Simulation summary

* Li3LaN2 (space group P-3m1): a search for hops corrected in HSE06 (with a learned potential, which alone relaxed some or all structures) (remark: here with no correction for the supercell's size) Li vacancy migration barrier for 3D diffusion (HSE06) 2.42 eV